Simulation summary

We ran r2SCAN+rVV10 on thallium silver scandium bromide (TlAgScBr₆) [C2, monoclinic] and found that its energy above the hull (EAH) is 63 meV/atom, its energy of cohesion is 3.21 eV/atom, its density is 4.83 g/cc and its ΔHf (incl. SOC) is -1.124 eV/atom.

When Li₃MnSbO₆ [C2, monoclinic] is calculated with r2SCAN+U, the energy above the hull (EAH) is 48 meV/atom, the density is 4.43 g/cc and the ΔHf (incl. SOC) is -2.030 eV/atom.

When Tl₂PaI₂Cl₄ [C2/m, monoclinic] is calculated with r2SCAN+rVV10, the energy above the hull (EAH) is 61 meV/atom, the energy of cohesion is 3.73 eV/atom, the density is 5.28 g/cc and the ΔHf (incl. SOC) is -1.491 eV/atom.

When sulvanite-type copper vanadium telluride is calculated with r2SCAN+rVV10, the energy above the hull (EAH) is 0.0 meV/atom, the energy of cohesion is 3.69 eV/atom, the density is 6.25 g/cc and the ΔHf (incl. SOC) is -0.269 eV/atom.

When Ga7AlO12 [P-1] is calculated with r2SCAN, the energy above the hull (EAH) is 2 meV/atom, the energy of cohesion is 5.12 eV/atom and the density is 5.68 g/cc.

When lithium gallium hydride (LiGaH₃) [P2₁/c, monoclinic] is calculated with r2SCAN, the energy above the hull (EAH) is 20 meV/atom, the energy of cohesion is 2.46 eV/atom and the density is 2.26 g/cc.

We ran r2SCAN+rVV10 on cesium promethium holmium sulfide (Cs₃PmHo₂S₆) [C2/m, monoclinic] (remark: 4f levels left out) and found that its energy above the hull (EAH) is 5 meV/atom and its density is 5.10 g/cc.

When orthorhombic ErVO₃ is calculated with r2SCAN+U (remark: 4f levels left out), the energy above the hull (EAH) is 0.0 meV/atom and the density is 8.05 g/cc.